Computed values

Mo<sub>2</sub>O<sub>3</sub> [R-3c]
functional: r2SCAN+U
MFP above which phonons contribute half of κ<sub>L</sub> at room temperature from the Boltzmann transport equation with r²SCAN+U: 101.7 nm
four-phonon scattering fraction for heat-carrying modes at room temperature from the Boltzmann transport equation with r2SCAN+U: 2.0 %